CH9Cl2N5 (space group P2_1/c, #14)
functional: r2SCAN+rVV10
ΔE(VB1–VB2): 0.00 eV